Computed values

r2SCAN+rVV10 predicts that ZnRe2O8 (zinc perrhenate) (space group P-3m1) has a total magnetic moment per atom of 0.0 μ_B/atom.
r2SCAN meta-GGA predicts that Pt1 Se1 (space group Pm-3m) has a total magnetic moment per atom of 0.0 μ_B/atom.
DFT (PBEsol) gives TiAg2Al (space group P4/mmm) a total magnetic moment per atom of 0.2 μ_B/atom.
DFT (PBEsol) gives NaMnO2 (space group P2/c) (+1.5% uniaxial strain along [001]) a total magnetic moment per atom of 0.0 μ_B/atom.